C2H5KN3O4PS in P-1, No. 2, neutral C vacancy (V(C)), Wyckoff 2i, x = 0.29, y = 0.5, z = 0.36, carbon-rich growth by r2SCAN+rVV10 (remark: ends as another defect, in which one N atom has moved into the empty site) => ΔM_net 0.0 μB
Co2B2O5 in P-1, neutral Co vacancy, site 2i at 0.23 0.22 0.36, Co-rich by r2SCAN+U => ΔM_net 1 μB